DFT results

Task: estimate the DFT-PBEsol result for V$_3$SiC (space group Pnma).
Answer: cell volume (20 atoms) 224.5 Å³

Q: What does DFT (r2SCAN) give for DyP (space group Fm-3m)?
A: The unit cell volume is 181.8 Å³ and the number of formula units Z is 4.

Q: What does r²SCAN+U give for CoMn2O3 (space group P-3m1)?
A: The conventional cell volume is 63.00 Å³ and the number of atoms in the cell is 6.

Task: estimate the r²SCAN+rVV10 result for Heusler FeCo$_2$Ge (space group Fm$\bar{3}$m).
Answer: cell volume 183.8 Å³ and number of formula units Z 4

Task: estimate the DFT-PBEsol result for RuTiZrSr$_3$O$_9$ (space group P3m1).
Answer: unit cell volume 187.8 Å³ and number of formula units Z 1

Task: estimate the DFT-PBEsol result for PdTiSi$_2$ (space group Pmc2$_1$).
Answer: unit-cell volume 115.7 Å³, number of atoms in the cell 8 and volume per atom 14.46 Å³

Q: What does DFT (r2SCAN) give for AcAgOS (space group P4/nmm)?
A: The unit cell volume (Z = 2) is 160.8 Å³.

Q: What does DFT (r2SCAN) give for AgTlTe$_3$ (space group C2/c)?
A: The unit cell volume (20 atoms) is 668.0 Å³ and the volume per atom is 33.40 Å³.